MnAu2 (I4/mmm) / PBE / net moment per formula unit 4.06 μB